Sr3Ni2Si3 (Cmcm) / DFT-r2SCAN / interband ε_2 at 3 eV 6.9 / interband ε_2 at 5 eV 6.2
Cu2Au8Sn (Cmmm) / DFT-r2SCAN / interband ε_2 at 0.5 eV 131 / interband ε_2 at 0.75 eV 76 / interband ε_2 at 1 eV 41 / interband ε_2 at 1.25 eV 23 / interband ε_2 at 1.5 eV 16 / interband ε_2 at 2 eV 12
TaFeIr2 (P4/mmm) / DFT-r2SCAN / interband ε_2 at 0.5 eV 54 / interband ε_2 at 0.75 eV 43 / interband ε_2 at 1 eV 35 / interband ε_2 at 1.25 eV 27 / interband ε_2 at 1.5 eV 25 / interband ε_2 at 2 eV 25
CaY5Te6 (C2/m) / r2SCAN+rVV10 / interband ε_2 at 3 eV 1.6 / interband ε_2 at 5 eV 8.6
La2WC2 (P42/mnm) / DFT-r2SCAN / interband ε_2 at 0.5 eV 21 / interband ε_2 at 0.75 eV 36 / interband ε_2 at 1 eV 38 / interband ε_2 at 1.25 eV 26 / interband ε_2 at 1.5 eV 22 / interband ε_2 at 2 eV 19
SrIrPtAl2 (P4/nmm) / DFT-r2SCAN / interband ε_2 at 3 eV 8.1 / interband ε_2 at 5 eV 5.3
RhPt4Cu3 (I4/mmm) / DFT-r2SCAN / interband ε_2 at 3 eV 12 / interband ε_2 at 5 eV 4.6
CaHfPt (P4/nmm) / DFT-r2SCAN / interband ε_2 at 3 eV 4.6 / interband ε_2 at 5 eV 7.7
Sc5Mg4Hf (P4/mmm) / DFT-r2SCAN / interband ε_2 at 0.5 eV 56 / interband ε_2 at 0.75 eV 43 / interband ε_2 at 1 eV 36 / interband ε_2 at 1.25 eV 25 / interband ε_2 at 1.5 eV 19 / interband ε_2 at 2 eV 15
La2Cu (Cmcm) / DFT-r2SCAN / interband ε_2 at 3 eV 9.1 / interband ε_2 at 5 eV 5.9
La2ZrNi9 (R-3m) / DFT-r2SCAN / interband ε_2 at 3 eV 16 / interband ε_2 at 5 eV 9.2
Nb2CuC MAX phase / DFT-r2SCAN / interband ε_2 at 0.5 eV 47 / interband ε_2 at 0.75 eV 41 / interband ε_2 at 1 eV 33 / interband ε_2 at 1.25 eV 24 / interband ε_2 at 1.5 eV 24 / interband ε_2 at 2 eV 19